PBEsol predicts that monoclinic Zn<sub>3</sub>CdSSe<sub>2</sub>Te in No. 6 has a directionally averaged hole effective mass (harmonic mean) of 0.181 m0, a VRH shear modulus G of 23.40 GPa, a Hill-averaged Young's modulus of 61.88 GPa, a highest zone-center phonon frequency of the computed cell of 271.7 cm^-1, a formation energy referenced to the Amm2 phases of Cd<sub>4</sub>SSe<sub>2</sub>Te and Zn<sub>4</sub>SSe<sub>2</sub>Te of 17.05 meV/atom and a polycrystalline Poisson's ratio ν (Hill average) of 0.323.
r2SCAN predicts that monoclinic HfTi<sub>5</sub>C<sub>3</sub> in No. 12 has a modulus of rigidity of 111 GPa, an elastic modulus (E) of 278 GPa, a ν of 0.26, a ρ<sub>calc</sub> of 6.11 g/cm3, a K of 190 GPa and a universal anisotropy index (5G_V/G<sub>R</sub> + K<sub>V</sub>/K<sub>R</sub> − 6) of 0.18.
r2SCAN gives monoclinic Cu<sub>2</sub>Ge<sub>3</sub>O<sub>8</sub> in No. 12 (evaluated at temperature T = 300 K) a κ<sub>L</sub> ∥ a (within one 100 nm grain) of 4.8 W m-1 K-1, a lattice thermal conductivity along the b axis within a single 100 nm grain of 7.6 W m-1 K-1 and a grain-interior phonon thermal conductivity parallel to c at 100 nm grain size of 6.7 W m-1 K-1.
r2SCAN predicts that VWPt4 in P4/mmm has a largest sphere-integrated spin magnetic moment of 1.36 μB.
PBEsol predicts that Nb6CN2 in P-31m has a lowest optical-branch frequency at the BZ center (negative for an imaginary mode) of 158.0 cm^-1, a phonon contribution to the basal-plane electrical resistivity at 300 K of 26.09 uOhm cm, a c-axis electron-phonon resistivity at 300 K of 21.53 uOhm cm, a dimensionless electron–phonon coupling λ<sub>el</sub>-ph of 0.316 and an electron mean free path λ (300 K) of 7.257 nm.
r2SCAN gives a substitutionally disordered alloy of Co<sub>0.5</sub>Ir<sub>0.5</sub>Al in No. 221 a ΔE<sub>mix</sub> of -3.0 meV/atom, an Ω (regular solution model) of -0.024 eV per shared site, a ρ<sub>calc</sub> of 10.1 g/cm3 and a relative volume of mixing ΔV<sub>mix</sub>/V<sub>Vegard</sub> of 1.5 %.
revPBE gives pyrite-type PtSb2 in Pa-3 a longitudinal velocity of sound of 4.09 km/s, a shear sound velocity of 2.29 km/s and a Debye temperature (Θ<sub>D</sub>) of 262 K. As measured, it has a Debye temperature of 325 K (single crystal, 300 K, calorimetric, approximate, heat capacity).
HSE06 predicts that orthorhombic HgZnS<sub>2</sub> in No. 31 (remark: without LO-TO splitting) has a maximum zone-center phonon frequency (no LO-TO splitting) of 318 cm^-1.
revTPSS gives tetragonal LaFeB in No. 129 (remark: the magnetic order is undecided) a maximum local magnetic moment of 0.77 μB, a saturation magnetisation μ_0M_s of 0.16 T, a magnitude of the spin polarisation P at the Fermi energy of 34 % and an energy by which FM order is favored over the best competing order of 2 meV per magnetic atom.
r2SCAN predicts that Sm3Sb5O12 in I-43m has a highest electromechanical coupling k² in the thickness-shear mode of 1.1 %, a maximum effective transverse piezoelectric stress constant of a clamped thin film of 0.31 C/m2 and a maximum thin-film energy harvesting figure of merit of 0.58 GPa.
r2SCAN+rVV10 shifted to the HSE06 gap predicts that monoclinic C<sub>14</sub>H<sub>18</sub>Cl<sub>3</sub>NO<sub>2</sub>S in No. 4 has a photon energy at which the direct absorption coefficient reaches 1 μm⁻¹ of 4.97 eV, a theoretical onset energy in excess of the band gap E<sub>g</sub> of 0.14 eV, a photon energy at which the direct absorption coefficient reaches 10 μm⁻¹ of 5.42 eV, a linear absorption coefficient (direct transitions, 589 nm) of 0.00 per μm and an ideal solar cell efficiency for a 0.5 μm thick absorber with direct absorption only of 0.0 %.
r2SCAN gives In2SiO5 in Cmcm a formation energy per atom of -2.09 eV atom⁻¹.
r2SCAN+U predicts that triclinic MgMn<sub>2</sub>(PO<sub>4</sub>)<sub>2</sub>F<sub>2</sub> in No. 2 has an electron DOS effective mass of 9.9 m0, an effective DOS N<sub>c</sub> (T = 300 K) of 7.8e+20 cm^-3, a spacing of the two lowest conduction bands in the spin channel of the CBM of 0.15 eV, an effective hole mass of 8.9 m0, a density of states effective mass of holes of 10 m0 and an effective density of states in the valence band at 300 K of 8.1e+20 cm^-3.
r2SCAN+rVV10 predicts that cubic La<sub>4</sub>As<sub>3</sub> in No. 220 has a formation energy per atom of -1.55 eV atom⁻¹.
r2SCAN gives monoclinic Zr<sub>3</sub>NiBi in No. 11 a density of states at the Fermi level of 0.60 per eV per atom.
r2SCAN gives cubic CsKRbIrH<sub>6</sub> in No. 216 a formation energy per atom of -0.44 eV atom⁻¹.